Computed values

Compound & Space group & Method & Remark & Result \\
\hline
hexagonal barium monoferrite & P$\bar{6}$2m & r2SCAN+U & - & volume of the unit cell 221.6 Å³; number of formula units Z 2 \\
FeIr2Al4 & P4/mmm & PBEsol & - & volume of the unit cell 198.7 Å³; number of atoms in the cell 14; volume per atom 14.19 Å³ \\
Ta4Pd & I4/m & SevenNet-0 (machine-learned potential) & doubtful: it relaxed to a cell whose proportions differ from the given one's by over 8% & volume of the unit cell (Z = 2) 178.9 Å³ \\
cubic YbIn$_3$ & Pm$\bar{3}$m & r2SCAN+D3 & - & volume of the unit cell (Z = 1) 95.36 Å³ \\
LaNi2P2 & I4/mmm & r2SCAN & - & volume of the unit cell (Z = 2) 160.2 Å³ \\
BiCu2F7 & C2/c & r2SCAN & - & volume of the unit cell (Z = 4) 615.2 Å³; volume per atom 15.38 Å³ \\
trigonal La$_2$Os$_2$I & P$\bar{3}$m1 & r2SCAN+rVV10 & - & volume of the unit cell 302.0 Å³; number of atoms in the cell 10; volume per atom 30.20 Å³ \\
tetragonal GeSi$_4$ & I$\bar{4}$m2 & r2SCAN & - & volume of the unit cell (20 atoms) 412.3 Å³; volume per atom 20.61 Å³ \\
orthorhombic SnTeO$_4$ & Cmmm & PBE & - & volume of the unit cell 163.4 Å³; number of formula units Z 2; volume per atom 13.62 Å³ \\
hexagonal ZnTi$_5$ & P$\bar{6}$m2 & PET-MAD-S 1.6 (machine-learned potential) & - & volume of the unit cell 101.8 Å³; number of formula units Z 1; volume per atom 16.96 Å³ \\
tetragonal ScIr$_2$O$_6$ & P4$_2$/mnm & r2SCAN & - & volume of the unit cell 199.3 Å³; number of formula units Z 2 \\
trigonal TaNb$_2$MoCo$_8$ & P3m1 & PET-OMat-S (machine-learned potential) & - & volume of the unit cell (Z = 1) 150.1 Å³ \\
orthorhombic YNi$_2$Ga$_2$ & Fddd & HSE06 & - & volume of the unit cell (40 atoms) 666.9 Å³ \\
hexagonal NbVCP & P$\bar{6}$m2 & r2SCAN & - & volume of the unit cell 98.80 Å³; number of atoms in the cell 8; volume per atom 12.35 Å³ \\
tetragonal MgZr$_2$Al & P4/mmm & r2SCAN & - & volume of the unit cell (Z = 1) 81.80 Å³ \\
rhombohedral Ag$_8$V$_7$ReF$_{48}$ & R$\bar{3}$ & r2SCAN & - & volume of the unit cell (hexagonal axes) 2700 Å³; number of formula units Z 3 \\
hexagonal TmPtCu$_3$In & P6$_3$/mmc & r2SCAN & - & volume of the unit cell (12 atoms) 199.7 Å³ \\
cubic Li$_2$CdSn & Fm$\bar{3}$m & r2SCAN & - & volume of the unit cell (Z = 4) 298.2 Å³; volume per atom 18.64 Å³ \\
C8H6N2O3 & P21/c & r2SCAN+rVV10 & - & volume of the unit cell 687.8 Å³; number of atoms in the cell 76 \\
marcasite lithium superoxide & Pnnm & r2SCAN+rVV10 & - & volume of the unit cell 52.56 Å³; number of atoms in the cell 6 \\
xilingolite (Pb$_3$Bi$_2$S$_6$) & - & r2SCAN+rVV10 & - & volume of the unit cell 1152 Å³; number of formula units Z 4 \\
tetragonal Zr$_2$PdNiZn$_2$In$_2$ & P$\bar{4}$m2 & r2SCAN+rVV10 & - & volume of the unit cell (Z = 1) 135.2 Å³ \\
tetragonal YTi$_2$Ge$_2$ & I4/mmm & LDA & - & volume of the unit cell 181.7 Å³; number of atoms in the cell 10 \\
rhombohedral ThOHCl & R$\bar{3}$m & MACE-MPA-0+D3(BJ) (machine-learned potential) & - & volume of the unit cell (hexagonal axes, 24 atoms) 384.2 Å³; volume per atom 16.01 Å³ \\
orthorhombic lanthanum hafnium oxynitride & P2$_1$2$_1$2$_1$ & HSE06+D3 & - & volume of the unit cell 270.4 Å³; number of formula units Z 4 \\
rhombohedral TiZn & R$\bar{3}$m & MACE-MPA-0 (machine-learned potential) & - & volume of the unit cell (hexagonal axes, Z = 3) 96.73 Å³ \\
monoclinic Sn$_2$VF$_6$ & C2/c & r2SCAN+U & - & volume of the unit cell 555.5 Å³; number of atoms in the cell 36 \\
Na3AgAu2C6 & C2/m & optB86b-vdW & - & volume of the unit cell 431.7 Å³; number of formula units Z 2 \\
matlockite-type calcium fluorobromide & - & HSE06 & - & volume of the unit cell 132.7 Å³; number of atoms in the cell 6 \\
Hf4ON4 & Cm & r2SCAN+rVV10 & - & volume of the unit cell 225.5 Å³; number of formula units Z 2 \\
tetragonal Ru$_4$Ir$_5$ & I4/mmm & SevenNet-l3i5 (machine-learned potential) & - & volume of the unit cell (18 atoms) 256.1 Å³ \\
tetragonal Sr$_2$Au$_3$AlGe$_4$ & P$\bar{4}$m2 & r2SCAN & - & volume of the unit cell (10 atoms) 212.2 Å³; volume per atom 21.22 Å³ \\